Simulation summary

gallium antimonide (GaSb) [I-4m2] / PBEsol / unit cell volume (4 atoms) 91.07 Å³
Li2Hf3N4 [Immm] / r²SCAN / conventional cell volume (Z = 2) 217.4 Å³
CsBa3(CN2)(N3)F4 [P2_12_12] / r2SCAN+rVV10 / unit cell volume 526.7 Å³ / number of formula units Z 2 / volume per atom 18.81 Å³
Hf4NbC5 [I4/mmm] / MACE-MPA-0 (machine-learned potential) / conventional cell volume 246.3 Å³ / number of formula units Z 2 / volume per atom 12.31 Å³
NbPd2Al [P4/mmm] / OFR2 / unit-cell volume (Z = 1) 59.48 Å³ / volume per atom 14.87 Å³
BaPbSn2O6 [Amm2] / MACE-MPA-0 (machine-learned potential) / conventional cell volume 290.1 Å³ / number of atoms in the cell 20
Ge3C [P-3m1] / r²SCAN / unit cell volume (Z = 2) 137.2 Å³
La2Pd4GaAl3 [P-4m2] / PBEsol / volume of the conventional unit cell 192.2 Å³ / number of formula units Z 1
Li2ZnSiS4 [I-42m] / PET-OMAD-S (machine-learned potential) / conventional cell volume (16 atoms) 300.3 Å³ / volume per atom 18.77 Å³
CsAuICl [Cm] / SevenNet-0 (machine-learned potential) (remark: doubtful: it relaxed to a cell whose proportions differ from the given one's by over 8%) / cell volume 477.8 Å³ / number of atoms in the cell 8
GaAlNP [P3m1] / LDA / volume of the unit cell 59.10 Å³ / number of formula units Z 1 / volume per atom 14.78 Å³
LiTlO2 [I4_1/amd] / r2SCAN+rVV10 / cell volume V (Z = 4) 188.0 Å³
Ca2PbSnO6 [P4/mmm] / PBE / cell volume 147.0 Å³ / number of formula units Z 1
Tl2TeCl4Br2 [I4/mmm] / LAK / conventional cell volume (18 atoms) 561.3 Å³ / volume per atom 31.18 Å³
BaSrInVO6 [F-43m] / PBEsol / cell volume (40 atoms) 514.0 Å³
KLiCu2Se2 [P-3m1] / r²SCAN / unit cell volume 118.9 Å³ / number of formula units Z 1
lithium hydrogen selenide (LiHSe) [Ama2] / MS1 / cell volume V 218.7 Å³ / number of atoms in the cell 12
Ba4Pt3Cu [Pmm2] / r²SCAN / conventional cell volume 241.7 Å³ / number of formula units Z 1 / volume per atom 30.21 Å³
FeCo4Al3 [P4/mmm] / r²SCAN / volume of the unit cell 91.12 Å³ / number of atoms in the cell 8
In4B2P5As [P3m1] / r²SCAN / conventional cell volume 256.8 Å³ / number of formula units Z 1
ordered Sn0.5Ge0.5Se2 [C2/m] / BEEF-vdW / unit cell volume (12 atoms) 332.7 Å³ / volume per atom 27.72 Å³
Rb2WBr2I4 [I4/mmm] / SevenNet-l3i5 (machine-learned potential) / volume of the conventional unit cell 727.2 Å³ / number of formula units Z 2 / volume per atom 40.40 Å³
Hf2Zr3BN4 [C2/m] / PBEsol / volume of the unit cell (20 atoms) 241.2 Å³
potassium metaarsenate (KAsO3) [Immm] / PBEsol / volume of the unit cell 370.9 Å³ / number of formula units Z 4
LaMnFeSi2 [I-4m2] / r²SCAN / volume of the unit cell (Z = 2) 179.4 Å³ / volume per atom 17.94 Å³
MoPt8 [I4/mmm] / r2SCAN+SOC / volume of the conventional unit cell (18 atoms) 274.3 Å³ / volume per atom 15.24 Å³
PaTaO5 [C2/c] / r²SCAN / unit cell volume 397.0 Å³ / number of formula units Z 4 / volume per atom 14.18 Å³
NbMo3N4 [P-3m1] / PET-MAD-S 1.6 (machine-learned potential) / unit cell volume (16 atoms) 163.4 Å³
TaCoNi2Al4 [P4/mmm] / PBEsol / unit cell volume 103.6 Å³ / number of formula units Z 1
HfTi2Fe3IrRh2Ga3 [Cm] / PBEsol / cell volume V (Z = 2) 319.6 Å³ / volume per atom 13.32 Å³
ErOCl [P4/nmm] / PBEsol / unit cell volume 96.28 Å³ / number of atoms in the cell 6
1T-ZrS2 [P-3m1] / vdW-DF3-opt2 / unit cell volume 66.70 Å³ / number of formula units Z 1